DFT results

Within DFT (r2SCAN), CrPt9Sn2 (space group P4/mmm) is found to have an average Bader charge of Cr of 1.19 e, an average Bader charge of Pt of -0.41 e and an average Bader charge of Sn of 1.24 e.
Within DFT (r2SCAN), La3Ge6N11 (space group P4bm, No. 100) is found to have a highest polar LO phonon frequency of 1008 1/cm.
Within r2SCAN+U, Sr2TmMoO6 (space group C2/m, No. 12) is found to have an effective hole mass parallel to b of 4.2 m0, a hole mass 10° off the c-axis of 5.4 m0 and a hole eff. mass (10° from bc-plane normal) of 30 m0.
A Si atom occupying a Ga lattice site in La3ZnGaSe7 (space group P63, No. 173) was studied in hybrid DFT (HSE06) (remark: further charges may be stable), where its (0/+1) charge transition level above the VBM equals 2.42 eV and its (0/+1) charge transition level below the CBM equals 0.03 eV.